We ran vdW-DF2 on In2Al4As3Sb3 (P3m1) and found that its unit-cell volume (12 atoms) is 371.5 Å³.
We ran DFT (r2SCAN) on K3CeAc3O8 (R-3m) and found that its volume of the unit cell (hexagonal axes) is 932.4 Å³ and its number of atoms in the cell is 45.
We ran DFT (r2SCAN) on Zr2NbRuN4 (Pmm2) and found that its volume of the conventional unit cell is 93.11 Å³ and its number of formula units Z is 1.
When ScZr2PdCu2Al3 (Amm2) is calculated with AM05, the unit cell volume is 299.2 Å³, the number of atoms in the cell is 18 and the volume per atom is 16.62 Å³.